Calculated properties

monoclinic NaAcS2 (P2/m) was studied in PBEsol, where its unit cell volume equals 320.0 Å³ and its number of formula units Z equals 3.
Within r2SCAN+rVV10, rhombohedral Gd2SeBr2 (R-3m) is found to have a cell volume (hexagonal axes, 15 atoms) of 422.4 Å³ and a volume per atom of 28.16 Å³.